formula & functional & remark & ε(0) \\
\hline
non-crystalline Hf-Ta-Zr-O (cation ratio Hf:Ta:Zr = 68:26:6) & r²SCAN & a learned potential made the glass & 18.656 \\
non-crystalline antimony-selenium (42 at.% Sb and 58 at.% Se) & r²SCAN & a learned potential made the glass & 28.912 \\
non-crystalline Zr-La-Si-O (cation ratio Zr:La:Si = 70:16:14) & r²SCAN & a learned potential made the glass & 20.831 \\
amorphous Si43N29H28 at 2.331 g/cm³ & r²SCAN & a learned potential made the glass & 9.350 \\
non-crystalline Si$_{0.371}$B$_{0.443}$N$_{0.186}$:H (30 at.% H, 1.733 g/cc) & r²SCAN & a learned potential made the glass & 8.737 \\
non-crystalline IGZO (In:Ga:Zn = 53:36:11) & r²SCAN & a learned potential made the glass & 14.7 \\
amorphous Si52Al48 oxynitride with 20% N & r²SCAN & a learned potential made the glass & 6.678 \\
amorphous H37B36Si27 at 2.069 g/cm³ & r²SCAN & a learned potential made the glass & 12.717 \\
non-crystalline Si$_{27.6}$Ca$_{11.3}$O$_{50.1}$N$_{11}$ & r²SCAN & a learned potential made the glass & 7.29 \\
amorphous Zn61In17Ga13Mg9 oxide & r²SCAN & a learned potential made the glass & 13.309 \\
non-crystalline Al/P-doped SiO$_2$ (15 cation % Al and 6 cation % P) & r²SCAN & a learned potential made the glass & 4.017 \\
non-crystalline Hf$_{20}$Si$_{18.5}$O$_{30.8}$N$_{30.8}$ & r²SCAN & a learned potential made the glass & 15.7 \\
non-crystalline SiTe & r²SCAN & a learned potential made the glass & 12.199 \\
non-crystalline germanium-antimony-selenium (9 at.% Ge, 30 at.% Sb and 61 at.% Se) & r²SCAN & a learned potential made the glass & 23.7 \\
non-crystalline Zr-doped Al$_2$O$_3$ (21 cation % Zr) & r²SCAN & a learned potential made the glass & 12.639 \\
non-crystalline Si$_{24.8}$Al$_{11.1}$O$_{59.6}$N$_{4.5}$ & r²SCAN & a learned potential made the glass & 5.069 \\